DFT results

crystal	space group	theory	reflectance at 450 nm [%]	reflectance at 550 nm [%]	reflectance at 633 nm [%]	reflectance at 650 nm [%]
Y2InSn	P4/mmm, No. 123	r²SCAN	53	50	51	50
IrIn5	I4/mcm, No. 140	r²SCAN	60	63	62	60
AgZn2Ga	R3m, No. 160	r²SCAN	81	79	77	77
La4PtAl	P21/m, No. 11	r²SCAN	57	65	65	65
Mg3Pd4Bi	R-3m, No. 166	r²SCAN	47	52	63	65
Sr4NiRh3O12	Im-3m, No. 229	r2SCAN+U	25	41	37	38
Ti4CoRh3	P4/mmm, No. 123	r²SCAN	48	45	47	48
Y2RuSn	P4/mmm, No. 123	r²SCAN	51	54	55	54
Ba2InGa3Sn4	P-4m2, No. 115	r²SCAN	63	61	58	58
Zr5CoZn4	P4/mmm, No. 123	r²SCAN	50	53	54	54
Ba2RuNbO6	Fm-3m, No. 225	r²SCAN	24	27	31	28
Ca9In4H	I4/m, No. 87	r²SCAN	49	54	59	59